First-principles data

## Cu2WS4 (P-42m)
r2SCAN + SOC results
intrinsic thermopower at 900 K: 32 μV K⁻¹

## tetragonal Ga4AlAs5 (I-4m2)
HSE06 hybrid DFT results
calculated minimum direct band gap: 1.60 eV
measured: Al0.2Ga0.8As (alloy, F-43m): band gap = 1.7 eV (film, host layers of quantum well solar cell)

## tetragonal Y2AgZnAs2O2 (P-4m2)
r2SCAN meta-GGA results
plasma frequency ω_p: 3.17 eV
rms band velocity at the Fermi level: 6.13 ×10⁵ m/s
product of electrical resistivity ρ and carrier mean free path λ: 31.2 ×10⁻¹⁶ Ω m²
ħω_p,min: 0.50 eV
maximum plasma frequency: 3.87 eV
ρ × λ (best axis): 21.0 ×10⁻¹⁶ Ω m²

## δ-SnAu
DFT-LDA results
incompressibility: 101 GPa

## tetragonal AgCuZnSnTe4 (I-4), holes
HSE06 + SOC results
maximum S²σ/τ at 600 K for abs(S) ≥ 100 μV/K: 14 ×10¹⁰ W/(m K² s)
maximum S²σ/τ at 900 K for abs(S) ≥ 100 μV/K: 31 ×10¹⁰ W/(m K² s)

## orthorhombic HfZr2TiO8 (C222), (010) plane strained biaxially by +3%, remaining dimensions unchanged
evGW@r2SCAN results
calculated E_g: 5.56 eV

## rhombohedral Sb2TeSe2 (R3m), Se monovacancy, Wyckoff site 3a, (x, y, z) = (0, 0, 0.83), atomic chemical potentials minimizing the defect formation energy
r2SCAN+rVV10 with HSE06 band edges results
remark: further charges may be stable
ΔE_f(q = +2) with the Fermi energy at the VBM: 0.27 eV
ΔE_f(q = 0) with the Fermi energy at the VBM: 1.23 eV

## rhombohedral LiTl2Np3O12 (R-3m)
r2SCAN meta-GGA results
m_h* (ab plane): 2.0 mₑ
c-axis hole mass m_h,c: 3.1 mₑ

## AgNbO3 (Pm-3m), electrons
HSE06 + SOC results
S (600 K, doping 1e+18 cm⁻³): -676 μV K⁻¹
S (600 K, doping 1e+19 cm⁻³): -478 μV K⁻¹
S (600 K, doping 1e+20 cm⁻³): -284 μV K⁻¹
S (600 K, doping 1e+21 cm⁻³): -108 μV K⁻¹

## triclinic C11H15NO5 (P-1)
HSE06 hybrid DFT results
calculated E_g: 3.42 eV

## orthorhombic yttrium tritelluride (YTe3) (Cmcm)
r2SCAN+rVV10 results
transport spin polarisation P_t (negative for minority spin): 0.00 %
root mean square Fermi velocity: 14.60 10⁵ m/s
ω_p,min over all directions: 0.62 eV
electron mean free path–resistivity product λρ_0: 20.6 10⁻¹⁶ Ω m²
ρλ along the best axis: 13.4 10⁻¹⁶ Ω m²
largest plasma energy ħω_p along any direction: 7.43 eV

## La2MgZn4Ge3 (P-4m2)
r2SCAN meta-GGA results
λ_dip (reflectance): 650 nm
dip reflectance: 51 %

## delafossite YbAgO2, at T = 600 K
r2SCAN meta-GGA results
lattice thermal conductivity κ_L in the a direction: 5.4 W/(m·K)
lattice thermal conductivity along the b axis: 5.4 W/(m·K)
c-axis phonon thermal conductivity k_ph: 5.7 W/(m·K)

## CuPt-ordered In2SbAs (R3m)
r2SCAN+rVV10 results
elastic constant C11: 88.8 GPa
elastic constant C12: 34.5 GPa
elastic constant C13: 30.1 GPa
elastic constant C33: 96.5 GPa
elastic constant C44: 21.5 GPa
elastic constant C14: -8.0 GPa

## SrWO4(001) deposited on ZnO(11-20)
r2SCAN+rVV10 with HSE06 band edges results
valence-band offset (film minus the substrate): -1.14 eV
conduction-band offset (film minus the substrate): 2.29 eV

## cubic K4BiTa3O12 (Im-3m)
HSE06 hybrid DFT results
calculated E_g: 2.31 eV